Computed values

r²SCAN gives SrAl$_{3}$ (space group No. 194) an energy width ΔE of the hyperbolic window of 0.00 eV and an average interband contribution to Im(ε) in the 800–2500 nm range of 61.